Simulation summary

Compound; Space group; Case; Theory; Remark; Result
B6O13Zn4; I-43m, #217; oxygen self-interstitial; r²SCAN with HSE06 band edges; -; "E_ZPL (hole capture, initial charge -1) 3.16 eV; Franck–Condon relaxation energy on hole trapping by the -1 charge state 1.90 eV; vertical emission energy for radiative hole capture by the -1 state 1.26 eV; full width at half maximum of the emission band at 300 K for hole capture at charge -1 0.78 eV"
BiGeO6Sb; P-31c, #163; -; r2SCAN; -; "average Bader volume of Bi 17.9 Å³; average Bader volume of Ge 6.1 Å³; average Bader volume of Sb 9.0 Å³; average Bader volume of O 13.6 Å³"
AgBa2O6Rh; I4/m, #87; -; r2SCAN; -; "μ_0M_s 0.27 T; P(E_F) 27 %"
Ga3PAs2; I-4m2; -1.2% biaxial strain in the (001) plane; PBEsol; without LO-TO splitting; highest Γ-point phonon frequency 354 1/cm
Cd2P3SbSn2; C2, #5; substitutional oxygen on the phosphorus site, site 2b at 0 0.77 0.5; HSE06; -; "(−1/+1) charge transition level above the VBM 0.54 eV; (−1/+1) charge transition level below the CBM 0.27 eV"
AgAlGa2; R3m, #160; -; r2SCAN; -; "Ag-4d N(E_F) per eV per Ag atom 0.074; Ga-4s N(E_F) per eV per Ga atom 0.14; Ga-4p N(E_F) per eV per Ga atom 0.28; Al-3p N(E_F) per eV per Al atom 0.21"
Cl3NdO12; P63/m, #176; -; r2SCAN; -; "shortest Cl–O bond length 1.41 Å; shortest Nd–O bond length 2.46 Å"
Ni2PtTi; Cmcm, #63; -; r2SCAN; -; "V_zz at the Ti nucleus -1.42 ×10²¹ V/m²; (V_xx − V_yy)/V_zz at the Ti site 0.18; Ti quadrupolar coupling magnitude 8.51 MHz; max. NQR freq. (Ti) 1.82 MHz; V_zz at the Ni nucleus 2.31 ×10²¹ V/m²; (V_xx − V_yy)/V_zz at the Ni site 0.45"